Calculated properties

With HSE, we obtain for hexagonal close-packed lutetium (remark: without LO-TO splitting) a highest-frequency Γ mode without LO–TO splitting of 124 cm-1. With MACE-MPA-0 (machine-learned potential), we obtain for L12 MnNi3 (Pm-3m) (-0.8% (001) biaxial strain) (remark: without LO-TO splitting) a highest-frequency Γ mode without LO–TO splitting of 269 cm-1. With LDA, we obtain for NaBC (P63/mmc) (+3% biaxial strain in (0001), no Poisson relaxation) (remark: without LO-TO splitting) a highest-frequency Γ mode without LO–TO splitting of 961 cm-1. With GGA-PBEsol, we obtain for Ag4Sn (C2/m) (remark: without LO-TO splitting) a highest-frequency Γ mode without LO–TO splitting of 143 cm-1. With r²SCAN, we obtain for Rb2RuClBr5 (I4mm) (remark: without LO-TO splitting) a highest-frequency Γ mode without LO–TO splitting of 310 cm-1. With r²SCAN, we obtain for GaAl2N3 (Immm) (-1.6% uniaxial strain along [010]) (remark: without LO-TO splitting) a highest-frequency Γ mode without LO–TO splitting of 696 cm-1. Calculations on TiGeAs (I4mm) with GGA-PBEsol (remark: without LO-TO splitting) yield a highest-frequency Γ mode without LO–TO splitting of 252 cm-1. Calculations on CaBiTe2Br (C2/m) with MACE-MPA-0 (machine-learned potential) (remark: without LO-TO splitting) yield a highest-frequency Γ mode without LO–TO splitting of 208 cm-1. Calculations on CrH2C4PO4 (Cmce) with r2SCAN+rVV10 (remark: without LO-TO splitting) yield a highest-frequency Γ mode without LO–TO splitting of 2472 cm-1. With MACE-MPA-0+D3(BJ) (machine-learned potential), we obtain for InGaAsSb (Pmm2) (-4.5% strain applied along the [100] axis) (remark: without LO-TO splitting) a highest-frequency Γ mode without LO–TO splitting of 245 cm-1. Calculations on NaAlSe2 (I4/mcm) with r²SCAN (remark: without LO-TO splitting) yield a highest-frequency Γ mode without LO–TO splitting of 411 cm-1. Calculations on zinc zirconate (ZnZrO3) (R-3) with SevenNet-0 (machine-learned potential) (remark: without LO-TO splitting) yield a highest-frequency Γ mode without LO–TO splitting of 625 cm-1.